DFT results

Q: What does HSE give for RbNa2Au3BiAs (R3m)?
A: The cell volume V (hexagonal axes, 24 atoms) is 648.4 Å³.

Q: What does r²SCAN give for IrPd3B2 (Pm)?
A: The cell volume V (Z = 1) is 75.96 Å³ and the volume per atom is 12.66 Å³.

Q: What does GFN1-xTB (tight binding) give for CuPt-ordered GaP0.5As0.5?
A: The cell volume V (hexagonal axes) is 278.0 Å³ and the number of atoms in the cell is 12.

Q: What does r2SCAN+SOC give for AgRhIrCa2 (Cm)?
A: The cell volume V is 212.1 Å³ and the number of formula units Z is 2.

Q: What does PET-OMAD-S+D3(BJ) (machine-learned potential) give for In2Bi2As3Br3 (Cm)?
A: The cell volume V (20 atoms) is 535.2 Å³.

Q: What does PET-OMat-S (machine-learned potential) give for VNbTaN3 (P-6)?
A: The cell volume V is 65.45 Å³, the number of formula units Z is 1 and the volume per atom is 10.91 Å³.

Q: What does r²SCAN give for BeY2O4 (Pnma)?
A: The cell volume V (28 atoms) is 363.4 Å³.

Task: estimate the GGA-PBEsol result for MgCd2ZnSe4 (P3m1).
Answer: cell volume V 210.1 Å³ and number of atoms in the cell 8

Q: What does GGA-PBEsol give for YSi2 (P6/mmm)?
A: The cell volume V is 55.78 Å³ and the number of atoms in the cell is 3.

Q: What does GGA-PBEsol give for CdSr2O3 (I4/mmm)?
A: The cell volume V is 187.7 Å³ and the number of atoms in the cell is 12.

Task: estimate the B3LYP result for β-GeS2 (P21/c) (remark: it relaxed far from the starting structure).
Answer: cell volume V (48 atoms) 2476 Å³

Task: estimate the PET-OMat-S (machine-learned potential) result for Zn2Pt4Sc3 (C2/m).
Answer: cell volume V (Z = 2) 311.8 Å³

Q: What does MACE-MPA-0 (machine-learned potential) give for Ta4N2PAs (P-6m2)?
A: The cell volume V (8 atoms) is 107.0 Å³.

Task: estimate the r²SCAN result for Er2CuAu (Fm-3m).
Answer: cell volume V (16 atoms) 341.1 Å³

Q: What does r²SCAN give for YLaSe2S (P2_1/m)?
A: The cell volume V (Z = 6) is 808.2 Å³.

Task: estimate the r²SCAN result for Al2Pd5 (Ibam).
Answer: cell volume V (28 atoms) 412.4 Å³